Computed values

We ran r²SCAN on Cu-Y glass (25 at.% Y, balance Cu) (remark: a learned potential made the glass) and found that its mass density is 7.16 g/cm^3.